First-principles data

r²SCAN run on ZrAuAl (space group P6₃mc, hexagonal) finished: intensity reflection coefficient at 450 nm = 55 %, intensity reflection coefficient at 550 nm = 53 %, intensity reflection coefficient at 633 nm = 52 %, intensity reflection coefficient at 650 nm = 53 %
r²SCAN with HSE06 band edges run on BaZn₂(PO₄)₂ (space group P2₁/c, monoclinic), missing oxygen atom (VO), at (0.44, 0.65, 0.62), Wyckoff 4e, for the growth condition that minimizes the defect's E_f (remark: further charges may be stable) finished: defect formation energy at the valence band maximum (q = +1) = -0.90 eV, defect formation energy at the valence band maximum (q = 0) = 1.20 eV